{"formula": "intermetallic Sc₂Mg₃Zn₃", "sg": "R3m", "xc": "r²SCAN", "scandium 3d density of states at the Fermi energy per eV per scandium atom": 0.80, "zinc 3d density of states at the Fermi energy per eV per zinc atom": 0.008}
{"formula": "intermetallic MnAu₈Ga₂", "sg": "C2/m", "xc": "r²SCAN", "manganese 3d density of states at the Fermi energy per eV per manganese atom": 0.20, "gold 5d density of states at the Fermi energy per eV per gold atom": 0.076, "gallium 4s density of states at the Fermi energy per eV per gallium atom": 0.097, "gallium 4p density of states at the Fermi energy per eV per gallium atom": 0.34}
{"formula": "intermetallic Zr₃Rh₂CuAl₃", "sg": "P6̄2m", "xc": "r²SCAN", "zirconium 4d density of states at the Fermi energy per eV per zirconium atom": 0.42, "rhodium 4d density of states at the Fermi energy per eV per rhodium atom": 0.30, "copper 3d density of states at the Fermi energy per eV per copper atom": 0.047, "aluminum 3p density of states at the Fermi energy per eV per aluminum atom": 0.16}
{"formula": "intermetallic MnFeIr₆", "sg": "P4/mmm", "xc": "r²SCAN", "manganese 3d density of states at the Fermi energy per eV per manganese atom": 0.52, "iron 3d density of states at the Fermi energy per eV per iron atom": 0.49, "iridium 5d density of states at the Fermi energy per eV per iridium atom": 0.86}
{"formula": "intermetallic Tm₅NiPb₃", "sg": "P6₃/mcm", "xc": "r²SCAN", "thulium 5d density of states at the Fermi energy per eV per thulium atom": 0.91, "nickel 3d density of states at the Fermi energy per eV per nickel atom": 0.38, "lead 6s density of states at the Fermi energy per eV per lead atom": 0.019, "lead 6p density of states at the Fermi energy per eV per lead atom": 0.20}
{"formula": "intermetallic Zr₃Ga₂", "sg": "P4/mbm", "xc": "r²SCAN", "zirconium 4d density of states at the Fermi energy per eV per zirconium atom": 0.88, "gallium 4s density of states at the Fermi energy per eV per gallium atom": 0.006, "gallium 4p density of states at the Fermi energy per eV per gallium atom": 0.20}
{"formula": "LaYTeS", "sg": "R3m", "xc": "r²SCAN+rVV10", "lanthanum 5d density of states at the Fermi energy per eV per lanthanum atom": 0.28, "lanthanum 4f density of states at the Fermi energy per eV per lanthanum atom": 0.048, "yttrium 4d density of states at the Fermi energy per eV per yttrium atom": 0.15, "tellurium 5s density of states at the Fermi energy per eV per tellurium atom": 0.002, "tellurium 5p density of states at the Fermi energy per eV per tellurium atom": 0.020, "sulfur 3p density of states at the Fermi energy per eV per sulfur atom": 0.016}
{"formula": "intermetallic Sc₂Au₂Zn₁₅", "sg": "R3̄m", "xc": "r²SCAN", "scandium 3d density of states at the Fermi energy per eV per scandium atom": 1.24, "gold 5d density of states at the Fermi energy per eV per gold atom": 0.054, "zinc 3d density of states at the Fermi energy per eV per zinc atom": 0.008}
{"formula": "intermetallic BaPtPb₃", "sg": "I4mm", "xc": "r²SCAN", "barium 5d density of states at the Fermi energy per eV per barium atom": 0.27, "platinum 5d density of states at the Fermi energy per eV per platinum atom": 0.22, "lead 6s density of states at the Fermi energy per eV per lead atom": 0.038, "lead 6p density of states at the Fermi energy per eV per lead atom": 0.34}
{"formula": "Ca3Cu8Ga3", "sg": "C2/m", "xc": "r²SCAN", "calcium 3d density of states at the Fermi energy per eV per calcium atom": 0.42, "copper 3d density of states at the Fermi energy per eV per copper atom": 0.10, "gallium 4s density of states at the Fermi energy per eV per gallium atom": 0.055, "gallium 4p density of states at the Fermi energy per eV per gallium atom": 0.66}
{"formula": "ScPdAg2", "sg": "Pmmn", "xc": "r²SCAN", "scandium 3d density of states at the Fermi energy per eV per scandium atom": 0.82, "palladium 4d density of states at the Fermi energy per eV per palladium atom": 0.14, "silver 4d density of states at the Fermi energy per eV per silver atom": 0.029}
{"formula": "intermetallic Y₁₂Co₆Au", "sg": "Im3̄", "xc": "r²SCAN", "yttrium 4d density of states at the Fermi energy per eV per yttrium atom": 0.79, "cobalt 3d density of states at the Fermi energy per eV per cobalt atom": 0.60, "gold 5d density of states at the Fermi energy per eV per gold atom": 0.036}